Simulation summary

When Pt3Ru (P4/mmm) is calculated with r²SCAN, the ΔE_f is 0.0 eV per atom.

We ran r2SCAN+rVV10 on Hf0.7Al0.3O1.85 glass (remark: a learned potential made the glass; this method failed its lab check; its conductivities tend to be low) and found that its harmonic Allen-Feldman heat conductivity at 300 K is 0.857 W/(m K) and its thermal diffusivity coefficient at 300 K is 0.336 mm²/s.

We ran r²SCAN on Al5NiPtSr (Imm2) and found that its electronic density of states N(E_F) with SO coupling is 0.30 per eV per atom.

We ran r²SCAN on Hf4ZnIn2 (Cmmm) and found that its density ρ is 11.1 g/cm³.

We ran r2SCAN+rVV10 with HSE06 band edges on Ar(110) on top of Si2N2O(110) and found that its hole barrier from Ar into Si2N2O is -3.12 eV and its electron barrier from Si2N2O into Ar is 0.644 eV.

When double perovskite GeLa2MgO6 is calculated with r²SCAN, the low-frequency dielectric constant is 26.

When AlV3W2 (P4/mmm) is calculated with r²SCAN, the density of states within about 0.2 eV of the Fermi energy is 0.713 states/eV per atom.

When C6H2Br2N2O (P212121) (at 3 GPa) is calculated with GW (G₀W₀@PBEsol), the calculated smallest direct gap is 3.628 eV.